Computed values

* V3Ba2O9 (P2_1), +0.75% uniaxial strain along [001]: HSE06 hybrid DFT net magnetic moment μ 0.07 μB/atom
* C12H8CdI2N2 (C2/c): r²SCAN+rVV10 shifted to the HSE06 gap long-wavelength refractive index 1.97, electronic dielectric constant 3.90, 589 nm refractive index 2.07, Δn (long-wavelength limit) 0.432, birefringence at 589 nm 0.517, Abbe number 13
* amorphous C92H8 at 3.156 g/cm³: r²SCAN+rVV10 (remark: a learned potential made the glass; the glass is under strong stress; this method failed its lab check; its conductivities tend to be low) Allen-Feldman thermal conductivity at 600 K 3.72 W/(m·K)
* HgAgCl4 (P2_1/c): r²SCAN+rVV10 magnitude of the Ag spin magnetic moment with spin-orbit coupling 0.37 μB